First-principles data

Within HSE, Ti_{i} in Ti3O3N2 in Cmcm, orthorhombic is found to have a (+4/+3) thermodynamic transition level above the valence band edge of 1.76 eV, a (+4/+3) thermodynamic transition level below the conduction band edge of 0.97 eV, a (+3/+2) thermodynamic transition level above the valence band edge of 2.27 eV and a (+3/+2) thermodynamic transition level below the conduction band edge of 0.46 eV.

Within r²SCAN, IrK4O4 in C2/m, monoclinic is found to have a 46 component of the elastic stiffness tensor in Voigt notation of 3.9 GPa.

Li_{Ca} in Ca3Al2O6 (C3A) in I4/mmm, tetragonal (4e site, x = 0, y = 0, z = 0.18, in the growth limit that most favours the defect) was studied in r2SCAN with HSE06 band edges (remark: further charges may be stable), where its formation energy (E_F = E_g/2) equals 0.23 eV.

SnSr2SbP in P21/m, monoclinic was studied in r2SCAN with spin–orbit coupling (remark: The undoped crystal's own electrons and holes change the coefficient by 10 μV/K or more up to 10¹⁸ per cm³ at 600 K and up to 10¹⁹ at 900 K, and the second set's often at heavier doping and lower temperature too. Those values, of which some even have their sign reversed, hang on the gap, and on giving electrons and holes the same relaxation time. r2SCAN usually makes a gap too narrow. HSE06 gives these bands a gap of 0.83 eV), where its intrinsic thermopower at 600 K with a scattering rate proportional to the density of states equals -545 μV/K and its intrinsic thermopower at 900 K with a scattering rate proportional to the density of states equals -369 μV/K.

O_{P} in AlInP2 in I-42d, tetragonal (under the most favorable growth conditions for the defect) was studied in r2SCAN with HSE06 band edges, where its energy of formation for net charge +1 with the electron chemical potential at the VBM equals 1.38 eV, its energy of formation for net charge 0 with the electron chemical potential at the VBM equals 2.73 eV, its energy of formation for net charge -1 with the electron chemical potential at the VBM equals 3.87 eV, its energy of formation for net charge -2 with the electron chemical potential at the VBM equals 6.51 eV and its energy of formation for net charge -3 with the electron chemical potential at the VBM equals 9.46 eV.

Si substituting for As (site 1 of 2) in In3Ga3P4As2 in P1 (1 in 6) was studied in r²SCAN, where its theoretical maximum gap around the Fermi energy equals 0.380 eV and its theoretical energy gap between occupied and unoccupied states equals 0.000 eV.

Positive charge carriers (holes) in AlGaN2 in I-42d, tetragonal was studied in r2SCAN with spin–orbit coupling, where its Seebeck coefficient S at T = 300 K and doping concentration 1e+18 cm⁻³ equals 674 μV/K, its Seebeck coefficient S at T = 300 K and doping concentration 1e+19 cm⁻³ equals 477 μV/K, its Seebeck coefficient S at T = 300 K and doping concentration 1e+20 cm⁻³ equals 284 μV/K and its Seebeck coefficient S at T = 300 K and doping concentration 1e+21 cm⁻³ equals 116 μV/K.

Au2W3Ti3 in R32, rhombohedral was studied in GGA-PBEsol, where its formation energy per atom equals -0.11 eV atom⁻¹.